DFT results

When a trigonal Zr₂N₂Te(01-12) slab [#164] is calculated with r2SCAN, the vacuum work function is 4.72 eV. We ran HSE06 on monoclinic KNpGeO₅ [#15] and found that its computed smallest valence-to-conduction band separation at the same k-point is 3.30 eV.